Calculations on BaBe2CdH8 (space group P-3m1) with r2SCAN shifted to the HSE06 gap yield a n(0) of 1.84, an optical permittivity ε_opt of 3.38, an index of refraction n for 589 nm light of 1.89, a birefringence Δn at long wavelengths of 0.039, an optical anisotropy Δn (589 nm) of 0.041 and a V-number of 24.
Calculations on K4YNp3S8 (space group R-3m) with r2SCAN+rVV10 yield an average Bader charge of K of 0.80 e, an average Bader charge of Y of 2.02 e, an average Bader charge of Np of 1.88 e and an average Bader charge of S of -1.36 e.
With HSE06 hybrid DFT, we obtain for Cs3Na2LaF9 (space group P-3m1) a theoretical spin-resolved band gap (one channel) of 8.84 eV.
With r2SCAN+rVV10, we obtain for C10H10O4 (space group P-1) an electron DOS effective mass of 4.7 mₑ, an effective conduction band density of states (300 K) of 2.5e+20 per cm³, an energy separation to the next conduction band of 0.05 eV, a hole effective mass mp* of 4.2 mₑ, a valence band DOS mass of 4.9 mₑ and a VB effective density of states at 300 K of 2.7e+20 per cm³.
With TM, we obtain for BiO2 (space group C2/c) (+2% [001] uniaxial strain) a total energy per atom referenced to zero strain of 1.765 meV atom⁻¹ and a uniaxial stress (tension positive) of 2.296 GPa.
With r2SCAN+rVV10, we obtain for Cs4AuHCl2 (space group P2/m) a 5p-projected electron count per Cs site in the occupied bands of 6.0, a barycentre of the filled part of the Cs 5p band referenced to the valence band edge Ev of -8.11 eV, a 5d-projected electron count per Au site in the occupied bands of 10, a barycentre of the filled part of the Au 5d band referenced to the valence band edge Ev of -2.07 eV, a 1s-projected electron count per H site in the occupied bands of 1.6 and a barycentre of the filled part of the H 1s band referenced to the valence band edge Ev of -0.08 eV.
Calculations on CoPtNi2Si5 (space group P3m1) with r2SCAN meta-GGA yield a DOS within ~0.2 eV of EF of 0.362 states/eV per atom.
Calculations on CaAl5 (space group Cmcm) with r2SCAN meta-GGA yield a r.m.s. velocity on the Fermi surface of 7.11 10⁵ m/s, an a-axis plasma energy ħω_p of 5.78 eV, an ωp,b of 2.65 eV and a ħω_p,c of 5.67 eV.
Calculations on NiB (space group Cmcm) with HSE06 hybrid DFT yield a lowest zone-center optical phonon frequency (negative if imaginary) of 201.0 1/cm.
Calculations on the neutral In self-interstitial (In_i) in La2IrIn8 (space group P4/mmm) (33-atom supercell) with r2SCAN+SOC yield a DOS within ~0.4 eV of EF of 0.377 states/eV per atom.
With r2SCAN+rVV10, we obtain for CsLiMgS2 (space group I-4m2) a me* (∥ ab) of 0.50 mₑ and an electron effective mass along c of 0.40 mₑ.
Calculations on Ca3Zr2TaN6 (space group C2/m) with r2SCAN meta-GGA yield a bare intraband plasma frequency ħω_p of 3.69 eV, a minimum unscreened ħω_p over polarizations of 3.58 eV, an energy of the lowest plasmon mode of 1.39 eV, a photon-energy span of the clear window above the plasmon of 1.13 eV, a solar absorptance αs (opaque) of 63 % and a light transmittance τv of a 10 nm layer of 86 %.
With r2SCAN+rVV10, we obtain for Y6AuTe2 (space group P-62m) a net spin moment μS from a spin-orbit calculation of 1.53 μB per formula unit.
With HSE06 hybrid DFT, we obtain for Sb on Sn's site in CaSnO3 (space group Pnma) (remark: further charges may be stable) a transition level ε(1+/0) measured from the VBM of 4.16 eV and a transition level ε(1+/0) measured down from the CBM of 0.02 eV.
With HSE06 hybrid DFT, we obtain for the (001) surface of Ca5Se4Te (space group I4/m) (6.0 Å film) a mean nearest-neighbor separation of 2.941 Å, a z_max − z_min of the slab's atomic positions of 3.779 Å and a closest atom–atom distance of 2.907 Å.
Calculations on Si(111) with a V2Ga5 overlayer with r2SCAN meta-GGA yield an interfacial energy per unit area (γ_int) of 1.21 J m⁻².
Calculations on the N self-interstitial (N_i) in Sr2(CN2)Cl2 (space group C2/m) with r2SCAN with HSE06 band edges yield a number of unpaired spins in charge state +1 of 0.00, a number of unpaired spins in charge state 0 of 1, a number of unpaired spins in charge state -1 of 0.00 and a number of unpaired spins in charge state -2 of 1.
With HSE06 hybrid DFT, we obtain for ordered Ba0.5Sr0.5SO3 (space group R-3) a me* of 1.55 mₑ.
Calculations on Ba2MgGa2P4 (space group C2/m) with r2SCAN meta-GGA yield an effective mass of holes at 9° to the c-axis of 0.27 mₑ, a hole eff. mass (9° from bc-plane normal) of 3.2 mₑ and a b-axis hole effective mass of 4.8 mₑ.
With r2SCAN+rVV10, we obtain for amorphous Al2O3-La2O3-TiO2 (molar ratio 53.5:21.9:24.6) (remark: a learned potential made the glass) a harmonic lattice specific heat CV at 100 K of 0.203 J/g·K, a harmonic lattice specific heat CV at 150 K of 0.317 J/g·K, a harmonic lattice specific heat CV at 200 K of 0.410 J/g·K, a harmonic lattice specific heat CV at 250 K of 0.485 J/g·K, a harmonic lattice specific heat CV at 300 K of 0.542 J/g·K and a harmonic lattice specific heat CV at 400 K of 0.619 J/g·K.
Calculations on ZrZnGa (space group P6_3/mmc) with r2SCAN meta-GGA yield an interband part of Im ε(ω) at a photon energy of 0.5 eV of 14, an interband part of Im ε(ω) at a photon energy of 0.75 eV of 18, an interband part of Im ε(ω) at a photon energy of 1 eV of 23, an interband part of Im ε(ω) at a photon energy of 1.25 eV of 23, an interband part of Im ε(ω) at a photon energy of 1.5 eV of 23 and an interband part of Im ε(ω) at a photon energy of 2 eV of 19.
Calculations on CaTiTeO6 (space group P312) (at 600 K) with r2SCAN meta-GGA yield a wavenumber below which modes carry 50% of the heat in a polycrystal with 100 nm grains of 87 1/cm and a wavenumber below which modes carry 90% of the heat in a polycrystal with 100 nm grains of 246 1/cm.
With r2SCAN meta-GGA, we obtain for Y3NiPd2In3 (space group P-62m) an Y 4d partial density of states at the Fermi level per eV per Y atom of 1.13, a Ni 3d partial density of states at the Fermi level per eV per Ni atom of 0.75, a Pd 4d partial density of states at the Fermi level per eV per Pd atom of 0.17, an In 5s partial density of states at the Fermi level per eV per In atom of 0.030 and an In 5p partial density of states at the Fermi level per eV per In atom of 0.84.
With r2SCAN+U, we obtain for K2UBr4Cl2 (space group C2/m) an electron m* at 7° relative to [10−1] of 8.9 mₑ, an electron m* (∥ b) of 14 mₑ and an electron m* at 26° relative to [101] of 19 mₑ.
With GGA-PBEsol, we obtain for Ba2O2Te (space group C2/m) a lowest zone-center optical phonon frequency (negative if imaginary) of 62.24 1/cm.
With r2SCAN, against HSE06's band edges, we obtain for Na at an interstitial site (Na_i) in α-Bi2Mo3O12 a donor transition level below the conduction band minimum of 0.74 eV and a min(ET − EV, EC − ET) for the deepest defect level of 0.74 eV.
Calculations on FeOCl (space group Pmmn) (geometry from r2SCAN+U with rVV10 dispersion) with G0W0@HSE06 yield a theoretical minimum direct band gap of 3.96 eV.
With r2SCAN meta-GGA, we obtain for LaZn11Ge (space group C2/m) a plasma frequency ωp of 5.27 eV, a Fermi velocity vF (rms) of 7.86 ×10⁵ m/s, a bulk resistivity × electron mean free path of 15.3 ×10⁻¹⁶ Ω m², a plasma frequency along the direction where it is lowest of 4.68 eV, a Drude plasma energy (maximum over directions) of 6.21 eV and a resistivity–mean free path product along the best axis of 11.6 ×10⁻¹⁶ Ω m².
Calculations on Bi5Os2O12 (space group C2/m) with r2SCAN meta-GGA yield a modulus of the Os atomic spin moment with SO coupling of 0.57 Bohr magnetons.
Calculations on Mg12InGa3 (space group P4/mmm) with r2SCAN meta-GGA yield an interband part of Im ε(ω) at a photon energy of 3 eV of 7.6 and an interband part of Im ε(ω) at a photon energy of 5 eV of 1.2.
Calculations on Ca3Bi2O7 (space group Cmc21) with r2SCAN meta-GGA yield a shortest Bi–O bond length of 2.18 Å and a shortest Ca–O bond length of 2.27 Å.
Calculations on ScHf4S8 (space group R-3m) with r2SCAN meta-GGA yield a Sc-site Vzz of 0.71 ×10²¹ V/m², a (Vxx − Vyy)/Vzz at the Sc site of 0.00, a Sc quadrupolar coupling magnitude of 3.79 MHz and a highest nuclear quadrupole resonance frequency of scandium of 0.812 MHz.